First-principles data

With r2SCAN+U, we obtain for Ba24OsV7O40 (I-4m2) a unit cell volume (144 atoms) of 2530 Å³.
With DFT-r2SCAN, we obtain for K2BiVO6 (P212121) a unit cell volume (Z = 4) of 676.4 Å³ and a volume per atom of 16.91 Å³.
With DFT-r2SCAN, we obtain for Hf4NbVGe4 (P4/m) a unit cell volume (10 atoms) of 176.1 Å³.
With PBE+SOC, we obtain for Ta₃Ag intermetallic (Pm3̄m, #221) a unit cell volume (4 atoms) of 71.95 Å³.
With DFT-HSE06, we obtain for CaPb₄Te₂Se₃ (Cm, #8) a unit cell volume of 621.6 Å³ and a number of formula units Z of 2.
Calculations on CsSbS₂ (P2₁/c, #14) with r2SCAN-L yield a unit cell volume (Z = 4) of 537.9 Å³.
With rigid-ion Morse (force field), we obtain for barium zinc oxide (Ba₂ZnO₃) (Immm, #71) a unit cell volume of 209.4 Å³ and a number of formula units Z of 2.
Calculations on sillenite-type Bi₁₂AlO₂₀ with DFT-r2SCAN yield a unit cell volume (66 atoms) of 1032 Å³.
With DFT-PBEsol, we obtain for tantalum tungsten molybdenum nitride (Ta₂W₂MoN₅) (C2, #5) a unit cell volume (20 atoms) of 205.6 Å³.
With MACE-MPA-0 (machine-learned potential), we obtain for TiW intermetallic (Pm3̄m, #221) a unit cell volume of 31.76 Å³, a number of atoms in the cell of 2 and a volume per atom of 15.88 Å³.
With r2SCAN+rVV10, we obtain for B₂TeS₂ (P2/m, #10) a unit cell volume (80 atoms) of 1435 Å³.
With PET-OMat-S (machine-learned potential), we obtain for SrSi2-type barium disilicide a unit cell volume (12 atoms) of 310.6 Å³.
With PET-MAD-S 1.6 (machine-learned potential), we obtain for Nb6GaSn (Pm-3) a unit cell volume (8 atoms) of 144.3 Å³.
With SevenNet-0 (machine-learned potential), we obtain for MoCu (Pmma) a unit cell volume of 54.84 Å³ and a number of formula units Z of 2.
Calculations on Sn5SiC2 (R3m) with SG4 yield a unit cell volume (hexagonal axes) of 516.3 Å³ and a number of formula units Z of 3.
With r2SCAN+SOC, we obtain for cesium rubidium calcium arsenide (CsRbCa₂As₂) (P4mm, #99) a unit cell volume of 216.9 Å³ and a number of formula units Z of 1.
With PET-MAD-S 1.6 (machine-learned potential), we obtain for hafnium titanium nitride (HfTiN₂) (P6̄m2, #187) a unit cell volume (4 atoms) of 42.06 Å³ and a volume per atom of 10.52 Å³.
Calculations on cesium sodium magnesium oxide (CsNaMgO₂) (C2/c, #15) with DFT-HSE06 yield a unit cell volume (20 atoms) of 337.3 Å³.
Calculations on TiNbHg8 (Pm-3m) with DFT-r2SCAN yield a unit cell volume of 282.2 Å³ and a number of formula units Z of 1.
Calculations on Zr₃VSb₂As₂ (P6̄m2, #187) with DFT-r2SCAN yield a unit cell volume of 343.6 Å³ and a number of atoms in the cell of 16.
Calculations on gold(III) phosphate (I4̄, #82) with DFT-r2SCAN yield a unit cell volume of 149.4 Å³ and a number of atoms in the cell of 12.
Calculations on La₅O₄Se₂F₂ (R3̄m, #166) with DFT-r2SCAN yield a unit cell volume (hexagonal axes) of 768.7 Å³, a number of atoms in the cell of 39 and a volume per atom of 19.71 Å³.
Calculations on palladium gold antimonide (Pd₁₂Au₃Sb) (P4/mmm, #123) with DFT-r2SCAN yield a unit cell volume of 251.0 Å³ and a number of atoms in the cell of 16.
Calculations on MgInCu₄ intermetallic (F4̄3m, #216) with DFT-PBEsol yield a unit cell volume (Z = 4) of 336.6 Å³ and a volume per atom of 14.02 Å³.